1. V12IrGa3 intermetallic (Pmmm, #47): r2SCAN nearest-neighbour V–V distance 2.28 angstrom, NN V–Ir separation 2.63 angstrom, NN V–Ga separation 2.64 angstrom
2. CeSnOSe2 (P4/nmm): r2SCAN+rVV10 NN Ce–O separation 2.35 angstrom, NN Sn–Se separation 2.68 angstrom
3. Zr2CN (C2/c, #15): r2SCAN NN Zr–C separation 2.31 angstrom, NN Zr–N separation 2.32 angstrom
4. ThPt2Ge2 (thorium platinum germanide) (P4/nmm, #129): r2SCAN NN Pt–Ge separation 2.45 angstrom, NN Th–Pt separation 3.28 angstrom
5. PdSn4S3 (palladium tin sulfide) (Pm, #6): r2SCAN+rVV10 NN Sn–S separation 2.57 angstrom, NN Pd–Sn separation 2.68 angstrom
6. C14H13CuN5O2 (P-1, #2): r2SCAN+rVV10 NN C–H separation 1.08 angstrom, nearest-neighbour N–N distance 1.16 angstrom, NN C–N separation 1.29 angstrom, NN C–O separation 1.30 angstrom, nearest-neighbour C–C distance 1.37 angstrom, NN Cu–N separation 1.92 angstrom
7. CaLaSi3 (Cmcm): r2SCAN nearest-neighbour Si–Si distance 2.32 angstrom, NN Ca–Si separation 3.07 angstrom, NN La–Si separation 3.23 angstrom
8. Mo3RuBe8 (P3m1): r2SCAN nearest-neighbour Be–Be distance 2.16 angstrom, NN Mo–Be separation 2.55 angstrom, NN Ru–Be separation 2.56 angstrom
9. PbAcInCl6 (lead actinium indium chloride) (P42nm, #102): r2SCAN+rVV10 NN Ac–Cl separation 2.88 angstrom, NN Pb–Cl separation 2.88 angstrom, NN In–Cl separation 3.06 angstrom
10. Sc2CS (R-3m, #166): r2SCAN NN Sc–C separation 2.34 angstrom, NN Sc–S separation 2.64 angstrom
11. Y2Zr3Ir2 intermetallic (C2/m, #12): r2SCAN NN Zr–Ir separation 2.67 angstrom, NN Y–Ir separation 3.04 angstrom
12. LaAg7Zn5 (Imm2): r2SCAN nearest-neighbour Zn–Zn distance 2.58 angstrom, NN Ag–Zn separation 2.68 angstrom, nearest-neighbour Ag–Ag distance 2.78 angstrom, NN La–Ag separation 3.26 angstrom
13. Rb2HgNbBr6 (rubidium mercury niobium bromide) (R-3m, #166): r2SCAN+rVV10 NN Nb–Br separation 2.58 angstrom, NN Rb–Br separation 3.56 angstrom, NN Hg–Br separation 3.61 angstrom
14. KPuGeSe4 (P21): r2SCAN+rVV10 NN Ge–Se separation 2.33 angstrom, NN Pu–Se separation 2.96 angstrom, NN K–Se separation 3.32 angstrom
15. BiCoPa2O8 (bismuth cobalt protactinium oxide) (I-4, #82): r2SCAN+U NN Co–O separation 1.93 angstrom, NN Pa–O separation 2.16 angstrom, NN Bi–O separation 2.28 angstrom
16. Ra2HOAt (C2/m): r2SCAN+rVV10 NN Ra–O separation 2.60 angstrom, NN Ra–H separation 2.65 angstrom, NN Ra–At separation 3.84 angstrom
17. Ni8AlGe2 (nickel aluminum germanide) (C2/m, #12): r2SCAN NN Ni–Ge separation 2.31 angstrom, NN Ni–Al separation 2.43 angstrom
18. C16H12CuN8 (C2/c): r2SCAN+rVV10 NN C–H separation 1.08 angstrom, NN C–N separation 1.17 angstrom, nearest-neighbour C–C distance 1.38 angstrom, NN Cu–N separation 1.98 angstrom
19. Ir2Al5 intermetallic (P63/mmc, #194): r2SCAN NN Ir–Al separation 2.47 angstrom, nearest-neighbour Al–Al distance 2.66 angstrom
20. Tl2Se5 (thallium selenide) (C2/m, #12): r2SCAN+rVV10 nearest-neighbour Se–Se distance 2.36 angstrom, NN Tl–Se separation 3.28 angstrom
21. ThS2Br2 (C2/m): r2SCAN+rVV10 nearest-neighbour S–S distance 2.09 angstrom, NN Th–S separation 2.83 angstrom, NN Th–Br separation 2.93 angstrom
22. Ag4Zn15Al intermetallic (P4/mmm, #123): r2SCAN NN Ag–Zn separation 2.74 angstrom, NN Zn–Al separation 2.74 angstrom, nearest-neighbour Zn–Zn distance 2.74 angstrom
23. MgZr4Co5 intermetallic (P4/mmm, #123): r2SCAN NN Zr–Co separation 2.68 angstrom, NN Mg–Co separation 2.77 angstrom
24. Cs2LiMnS4 (Fddd): r2SCAN+rVV10 NN Mn–S separation 2.11 angstrom, NN Li–S separation 2.37 angstrom, NN Cs–S separation 3.47 angstrom